Simulation summary

HSE gives CrF₅ [C2/c] a max. abs. magnetic moment per Cr atom (within atomic spheres) of 0.82 μB.
HSE predicts that K₃CoCl₅ [I4/mcm] has a max. abs. magnetic moment per Co atom (within atomic spheres) of 2.58 μB.
HSE predicts that AuCrO₂ [R3̄m] has a max. abs. magnetic moment per Cr atom (within atomic spheres) of 2.50 μB.
HSE gives CaLaFeVO₆ [Pc] a max. abs. magnetic moment per Fe atom (within atomic spheres) of 4.01 μB and a max. abs. magnetic moment per V atom (within atomic spheres) of 0.75 μB.
HSE gives Ag2PdAuBr6 [P1] a max. abs. magnetic moment per Au atom (within atomic spheres) of 0.36 μB and a max. abs. magnetic moment per Br atom (within atomic spheres) of 0.12 μB.
HSE gives Mo13O33 [P1] a max. abs. magnetic moment per Mo atom (within atomic spheres) of 1.21 μB and a max. abs. magnetic moment per O atom (within atomic spheres) of 0.12 μB.
HSE predicts that Rb₃MoH₇ [Fmm2] has a max. abs. magnetic moment per Mo atom (within atomic spheres) of 0.78 μB.
HSE gives Zn₂Mn(PO₄)₂ [P1̄] a max. abs. magnetic moment per Mn atom (within atomic spheres) of 4.17 μB.